First-principles data

With DFT-HSE06, we obtain for Ga on Sn's site next to N on O's site in alpha-SnO (P4/nmm) a transition level above valence band (0/-2) of 0.59 eV and a transition level below conduction band (0/-2) of 0.02 eV.
Calculations on Nb on Hf's site in HfS2 (P63/mmc) with r²SCAN+rVV10 with HSE06 band edges yield a transition level above valence band (+1/0) of 1.04 eV, a transition level below conduction band (+1/0) of 0.84 eV, a transition level above valence band (0/-1) of 1.55 eV and a transition level below conduction band (0/-1) of 0.33 eV.
With r²SCAN with HSE06 band edges, we obtain for substitutional O on the N site (ON) in Y<sub>2</sub>ScN<sub>3</sub> (#164) (site 1b at 0 0 0.5) (remark: further charges may be stable; Its formation energy is below zero at every Fermi level, so either the crystal takes up this defect in bulk, or a competing phase that would limit it isn't listed) a transition level above valence band (+1/0) of 0.99 eV and a transition level below conduction band (+1/0) of 0.00 eV.
Calculations on a H interstitial (H<sub>i</sub>) in 4H-Ge with r²SCAN with HSE06 band edges yield a transition level above valence band (+1/-1) of 0.20 eV and a transition level below conduction band (+1/-1) of 0.37 eV.
Calculations on substitutional Se on the Sb site (SeSb) in Zr<sub>2</sub>Pt<sub>2</sub>GaSb (#122) with r²SCAN with HSE06 band edges yield a transition level above valence band (+1/0) of 1.28 eV and a transition level below conduction band (+1/0) of 0.12 eV.
With DFT-HSE06, we obtain for antisite W on the Bi sublattice (WBi) in Aurivillius-phase Bi<sub>2</sub>W<sub>2</sub>O<sub>9</sub> (#60) a transition level above valence band (+3/+2) of 2.60 eV and a transition level below conduction band (+3/+2) of 0.97 eV.
With DFT-HSE06, we obtain for interstitial Se in Zn5Se4S (R3m) a transition level above valence band (+1/0) of 0.10 eV and a transition level below conduction band (+1/0) of 2.36 eV.
With DFT-HSE06, we obtain for substitutional F on the Te site (FTe) in ordered MgTe<sub>0.25</sub>Se<sub>0.5</sub>S<sub>0.25</sub> (#115) a transition level above valence band (+1/0) of 1.90 eV, a transition level below conduction band (+1/0) of 0.97 eV, a transition level above valence band (0/-1) of 2.31 eV and a transition level below conduction band (0/-1) of 0.55 eV.
Calculations on a vacancy of Hf next to interstitial H in HfO2 (Pca21) with PBE0 (remark: the host may rearrange around v_Hf–H_i(+1); the host may rearrange around v_Hf–H_i(0)) yield a transition level above valence band (+1/0) of 1.74 eV.
With DD-RSH-CAM, we obtain for a N-site vacancy (VN) in orthorhombic ZnSiN<sub>2</sub> (site 4a at 0.11 0.15 0.41) (remark: further charges may be stable) a transition level above valence band (-1/-2) of 5.24 eV and a transition level below conduction band (-1/-2) of 0.25 eV.
Calculations on Fe on Al's site in AgCd2AlS4 (I-42m) with r²SCAN with HSE06 band edges yield a transition level above valence band (0/-1) of 1.97 eV and a transition level below conduction band (0/-1) of 0.50 eV.
Calculations on Cl on S's site in Er2HfS5 (Pnma) (site 8d at 0.1 0.04 0.66) with r²SCAN with HSE06 band edges (remark: 4f levels left out) yield a transition level above valence band (+1/0) of 2.05 eV and a transition level below conduction band (+1/0) of 0.03 eV.
Calculations on a H interstitial (H<sub>i</sub>) in rock-salt YN (#225) with DFT-HSE06 yield a transition level above valence band (+1/0) of 1.10 eV and a transition level below conduction band (+1/0) of 0.00 eV.
Calculations on substitutional O on the F site (OF) in MgAu<sub>2</sub>F<sub>8</sub> (#14) (site 4e at 0.07 0.1 0.19) with r²SCAN with HSE06 band edges yield a transition level above valence band (+1/0) of 0.06 eV, a transition level below conduction band (+1/0) of 4.12 eV, a transition level above valence band (0/-1) of 3.57 eV and a transition level below conduction band (0/-1) of 0.61 eV.
Calculations on P vacancy in Cs2RbInP2 (Ibam) with DD-RSH-CAM yield a transition level above valence band (+3/+2) of 0.03 eV, a transition level below conduction band (+3/+2) of 1.89 eV, a transition level above valence band (+2/+1) of 0.47 eV, a transition level below conduction band (+2/+1) of 1.45 eV, a transition level above valence band (+1/0) of 1.57 eV and a transition level below conduction band (+1/0) of 0.35 eV.
With PBE0, we obtain for the C–F complex (CO–FO) in beta-Ga<sub>2</sub>O<sub>3</sub> (remark: the host may rearrange around C_O–F_O(+3)) a transition level above valence band (+3/+1) of 2.45 eV.